Crystal, Space group, Method, Result
CsI2Br, "Pnma, no. 62", r2SCAN+rVV10 and r2SCAN, frequency of the most intense IR-active phonon 166 cm⁻¹; maximum IR mode intensity 56.8 km/mol; total infrared absorption intensity 259 km/mol; max. polar LO freq. 178 cm⁻¹
Cu2AsPS2, P31, r2SCAN, K0 84 GPa
KMgBi intermetallic, "P4/nmm, no. 129", PBEsol, cell volume per atom 33 Å^3/atom
face-centered cubic Tm, -, r2SCAN, Tm-5d N(EF) per eV per Tm atom 1.32